Sc4SiTe3 (P2/c) was studied in anisotropic Eliashberg theory in r²SCAN, where its superconducting temperature by anisotropic Eliashberg theory in r2SCAN equals 0.0 K.